{"compound": "LaPb2NaCl8", "space_group": "No. 10", "method": "r²SCAN+rVV10", "mean atomic volume [Å3/atom]": 30.5}
{"compound": "CuCdCa4O6", "space_group": "No. 12", "method": "DFT-HSE06", "remark": "doubtful", "reciprocal of the direction-averaged inverse hole effective mass [m₀]": 1.641}